First-principles data

BLYP predicts that V2MoRu3Si3 (#38) has a conventional cell volume of 262.3 Å³ and a number of formula units Z of 2.
SevenNet-0 (machine-learned potential) predicts that Si2GeO6 (C2) has a cell volume of 246.7 Å³ and a number of atoms in the cell of 18.
PBE+D3 gives tetragonal AgI (P4/nmm) a conventional cell volume of 126.9 Å³, a number of formula units Z of 2 and a volume per atom of 31.74 Å³.
r²SCAN predicts that SrPd2Zn2 (#139) has a volume of the unit cell (10 atoms) of 199.1 Å³.
LDA gives Y2S3 (#164) a cell volume (Z = 1) of 116.6 Å³ and a volume per atom of 23.31 Å³.
r²SCAN gives Cs2KAsO4 (#11) a cell volume of 346.6 Å³ and a number of formula units Z of 2.
PBEsol predicts that B4CO4 (#82) has a unit-cell volume of 119.7 Å³, a number of formula units Z of 2 and a volume per atom of 6.651 Å³.
r²SCAN gives HfVNb2N4 (P-6m2) a conventional cell volume (Z = 1) of 83.00 Å³.
MACE-MPA-0 (machine-learned potential) predicts that AuAgPb3 (#5) has a volume of the unit cell (20 atoms) of 536.7 Å³ and a volume per atom of 26.84 Å³.
PBEsol gives Hg2Sn2AsSb3 (#38) a volume of the unit cell of 1054 Å³ and a number of formula units Z of 4.
r²SCAN gives Sr2OsGa (#160) a unit cell volume (hexagonal axes, Z = 3) of 398.3 Å³.
optB88-vdW predicts that Sc4Li3Zn (#123) has a unit cell volume (Z = 1) of 159.9 Å³.
PBEsol predicts that Y3Sc2Al2N7 (#139) has a volume of the conventional unit cell of 337.8 Å³, a number of atoms in the cell of 28 and a volume per atom of 12.06 Å³.
optB88-vdW gives La2Cu2GeSi (P4mm) a volume of the unit cell (6 atoms) of 130.4 Å³.
r²SCAN gives LaSbS (#139) a unit cell volume (12 atoms) of 320.2 Å³.
r²SCANh predicts that Ag7HgZrNb7O24 (#146) has a cell volume V (hexagonal axes) of 1477 Å³ and a number of atoms in the cell of 120.
PBE gives HfO2 (#154) a cell volume of 220.2 Å³, a number of formula units Z of 3 and a volume per atom of 24.46 Å³.
rVV10 predicts that CrPS4 (#12) has a cell volume of 492.7 Å³, a number of formula units Z of 4 and a volume per atom of 20.53 Å³.
r²SCAN gives ScZrGe (#129) a unit cell volume (6 atoms) of 125.2 Å³ and a volume per atom of 20.86 Å³.
r²SCAN predicts that TmCo5P3 (#62) has a conventional cell volume of 427.0 Å³ and a number of atoms in the cell of 36.
r²SCAN predicts that GdAl2Si2 (#164) has a volume of the unit cell of 101.3 Å³ and a number of formula units Z of 1.
MACE-MPA-0 (machine-learned potential) predicts that Ir2PtMn (#47) has a unit cell volume (Z = 1) of 57.36 Å³ and a volume per atom of 14.34 Å³.
r²SCAN predicts that TiVGe2Si2 (#22) has a cell volume V (24 atoms) of 340.7 Å³.
PBEsol gives MnWC2 (#38) a unit cell volume (Z = 2) of 71.72 Å³ and a volume per atom of 8.965 Å³.
r²SCAN gives Cu2ZnGeSTe3 (#8) a unit-cell volume of 396.7 Å³ and a number of formula units Z of 2.
r²SCAN predicts that Sc2CoIr5B2 (#127) has a unit cell volume of 264.0 Å³ and a number of formula units Z of 2.
rVV10 predicts that BaOCl (#12) has a conventional cell volume (Z = 4) of 288.0 Å³.
vdW-DF-cx gives V3S2 (#139) a conventional cell volume of 142.0 Å³ and a number of atoms in the cell of 10.
PBE gives PdPtF6 (#148) a cell volume V (hexagonal axes, Z = 3) of 339.8 Å³.
MACE-MPA-0 (machine-learned potential) predicts that LiScNiSi (#216) has a volume of the conventional unit cell of 214.0 Å³, a number of formula units Z of 4 and a volume per atom of 13.38 Å³.
PET-OMAD-S (machine-learned potential) predicts that TlGeSbBr6 (#149) has a unit cell volume (9 atoms) of 313.9 Å³ and a volume per atom of 34.88 Å³.
r²SCAN gives BAl2N2As (#156) a cell volume of 140.0 Å³ and a number of formula units Z of 2.